DFT results

## Mg$_{3}$Nb$_{2}$O$_{8}$ (C2/m)
DFT (r2SCAN) results
volume of the conventional unit cell: 306.2 Å³
number of formula units Z: 2

## ZrPt$_{2}$S$_{6}$ (C2/m)
rVV10 results
cell volume V: 380.7 Å³
number of atoms in the cell: 18
volume per atom: 21.15 Å³

## Bi$_{3}$VMoSiO$_{12}$ (P1)
DFT (r2SCAN) results
cell volume: 240.5 Å³
number of atoms in the cell: 18

## ScAl4As5 (I-4)
r2SCAN+SOC results
conventional cell volume: 479.3 Å³
number of formula units Z: 2

## RuInPb (Imma)
DFT (PBEsol) results
conventional cell volume: 265.6 Å³
number of atoms in the cell: 12

## NbMo (Cmmm)
DFT (r2SCAN) results
unit cell volume (4 atoms): 66.64 Å³

## Ba$_{4}$Mg(CN$_{2}$)$_{4}$F$_{2}$ (P2$_{1}$/c)
DFT (r2SCAN) results
unit cell volume: 572.7 Å³
number of formula units Z: 2
volume per atom: 15.07 Å³

## BaAgLiSe2 (Cmme)
TM results
unit-cell volume (20 atoms): 486.4 Å³

## beta-PbO$_{2}$
PET-OMat (a learned potential that was trained on PBE), at its own relaxed structure and not DFT's results
unit cell volume (6 atoms): 89.10 Å³

## In$_{3}$Ga$_{3}$Sb$_{2}$AsP$_{3}$ (Cm)
hybrid DFT (HSE06) results
volume of the conventional unit cell: 625.6 Å³
number of formula units Z: 2

## half-Heusler ScNiSb
r2SCAN+rVV10 results
volume of the conventional unit cell (Z = 4): 222.1 Å³

## GePb$_{4}$C (Cm)
DFT (r2SCAN) results
volume of the unit cell: 360.6 Å³
number of atoms in the cell: 12